{"compound": "Cu4FeSi2S7", "space_group": "No. 5", "method": "TASK", "remark": "not the ground state", "largest spin moment on one atom [μB]": 3.511}
{"compound": "Sr2CaWO6", "space_group": "P21/c", "system": "at 600 K", "method": "r²SCAN", "frequency below which heat is carried in 100 nm grains (50%) [cm-1]": 62, "frequency below which heat is carried in 100 nm grains (90%) [cm-1]": 262}
{"compound": "ReCr2O6", "space_group": "P42/mnm", "system": "(101) surface, 8.0 Å film", "method": "vdW-DF-C09", "largest spin moment on one atom [μB]": 2.819}
{"compound": "Y2Hg9Ge4F24", "space_group": "P-1", "system": "(001) surface", "method": "r²SCAN+D4", "surface energy [J/m²]": 0.32}
{"compound": "C16H20CaO12P2", "space_group": "No. 2", "method": "r²SCAN+rVV10", "hole mass (at 3° from the normal to the ac plane) [m_e]": 5.8, "hole mass (along c) [m_e]": 11, "hole mass (normal to the bc plane) [m_e]": 48}
{"compound": "amorphous strontium-titanium-oxygen (20 at.% Sr, 20 at.% Ti and 60 at.% O)", "system": "interstitial Na atom, site average", "method": "r²SCAN", "remark": "the same calculation in HSE06 failed its lab check; a learned potential made the glass", "transition level above valence band (+1/0) [eV]": 3.24}
{"compound": "Ba2Zn3Al", "space_group": "No. 8", "method": "r²SCAN", "volume [Å³ per atom]": 27.5}
{"compound": "Nb3GaSi", "space_group": "Cmmm", "method": "r²SCAN", "reflectance (450 nm) [%]": 49, "reflectance (550 nm) [%]": 49, "reflectance (633 nm) [%]": 52, "reflectance (650 nm) [%]": 52}